DFT results

Crystal; Symmetry; Case; Functional; Remark; Result
Zr6Pb2C3Bi4; C2/m; -; DFT-r2SCAN; -; "density 8.70 g/cc; E_coh 5.41 eV per atom; electronic DOS g(E_F) 0.238 per eV per atom"
SnSb3As; Cc; -; r²SCAN+rVV10; -; "electric field gradient (EFG) V_zz at tin nuclei -3.50 ×10²¹ V/m²; Sn quadrupolar asymmetry parameter η_Q 0.25; electric field gradient (EFG) V_zz at arsenic nuclei -8.20 ×10²¹ V/m²; As quadrupolar asymmetry parameter η_Q 0.43; size of the As NMR quadrupolar coupling C_Q 61.7 MHz; As NQR frequency ν_NQR (highest line) 31.8 MHz"
B8Co57Fe28Zr7 metallic glass; -; -; DFT-r2SCAN; a learned potential made the glass; density 8.09 g/cc
Na2IrH7; C2/c; -; r²SCAN+rVV10; -; average volume per atom 10.7 Å3/atom
CaYRhAg; P4mm; -; DFT-r2SCAN; -; "electric field gradient (EFG) V_zz at calcium nuclei -0.84 ×10²¹ V/m²; Ca quadrupolar asymmetry parameter η_Q 0.00; size of the Ca NMR quadrupolar coupling C_Q 0.827 MHz; Ca NQR frequency ν_NQR (highest line) 0.177 MHz; electric field gradient (EFG) V_zz at yttrium nuclei 1.17 ×10²¹ V/m²; Y quadrupolar asymmetry parameter η_Q 0.00"
LiAgPtCl6; P-31c; -; r²SCAN shifted to the HSE06 gap; -; "n(0) 2.25; ε_∞ 5.05; refractive index at a wavelength of 589 nm 2.52; long-wavelength Δn 0.028; refractive-index anisotropy at 589 nm 0.066; photon energy hν at the 1 per micron onset of direct absorption 2.65 eV"
Cu2HfTe3; C2/m; for T = 600 K; DFT-r2SCAN; -; "lattice component of thermal conductivity (κ_l) 1.2 W/(m·K); k_L (no isotope scattering) 1.2 W/(m·K); lattice thermal conductivity at a grain size of 100 nm 0.88 W/(m·K); phonon thermal diffusivity D_ph 0.72 mm²/s; C_V per unit volume 1.64 MJ/(m³ K); C_v-weighted anharmonic phonon linewidth as % of frequency 5.7"
Ra2SrRuO6; Fm-3m; -; DFT-r2SCAN; -; "size of the O NMR quadrupolar coupling C_Q 2.11 MHz; O NQR frequency ν_NQR (highest line) 0.600 MHz"
cubic dysprosia; -; substitutional B impurity at the Dy site, 8a (0, 0, 0), allowed μ_i giving the lowest defect ΔH_f; r²SCAN with HSE06 band edges; -; defect formation energy E^f for a mid-gap Fermi level 3.13 eV
B2 CaHg; -; -; DFT-r2SCAN; -; energy of the highest-frequency phonon mode 23 meV
MnIrS3; R-3; 193Ir Mössbauer spectrum; DFT-r2SCAN; -; Ir isomer shift δ (vs. Ir metal) -0.64 mm/s
Y2Ti3Si4; P2_1/c; -; DFT-r2SCAN; -; "elastic stiffness constant C44 80.6 GPa; elastic stiffness constant C55 80.4 GPa; elastic stiffness constant C66 103 GPa; elastic stiffness constant C15 -5.5 GPa; elastic stiffness constant C25 0.9 GPa; elastic stiffness constant C35 -3.5 GPa"